Simulation summary

According to r2SCAN+rVV10, Pr₂TeS₂ (P3̄m1) (remark: 4f levels left out) has an energy above hull of 0.0 meV/atom, a density of 5.35 g/cm³ and a formation energy with spin-orbit coupling of -2.177 eV/atom. At the DFT (r2SCAN) level, AgAu₄Zn₅ (P4/mmm) shows an absorption of a small sphere in water (400 to 700 nm) of 18 μm²/μm³ and an absorption of a small sphere in water (700 to 1350 nm) of 1.1 μm²/μm³. At the DFT (r2SCAN) level, Zr₂TaMo₃ (R3̄m) shows a reflectance (450 nm) of 62 %, a reflectance (550 nm) of 65 %, a reflectance (633 nm) of 63 % and a reflectance (650 nm) of 63 %. According to evGW0, Ca₂LaYMg₂Ta₂O₁₂ (P1) has a computed band gap of 7.26 eV. At the DFT (r2SCAN) level, EuZrS3 (Pnma) shows a states at the Fermi level of 0.45 per eV per atom. According to DFT (r2SCAN), CaIr5Zn7 (Imm2) has a resistivity times mean free path along worst axis of 34.7 ×10⁻¹⁶ Ω m². According to DFT (r2SCAN), Ca₄PdAg₂ (R3̄m) has a states at the Fermi level per eV per atom of its element (Ca 3d) of 0.47, a states at the Fermi level per eV per atom of its element (Pd 4d) of 0.061 and a states at the Fermi level per eV per atom of its element (Ag 4d) of 0.020. According to DFT (PBEsol), NbZn₂Mg (P4/mmm) (remark: without LO-TO splitting) has a highest zone-center phonon of 322 cm-1.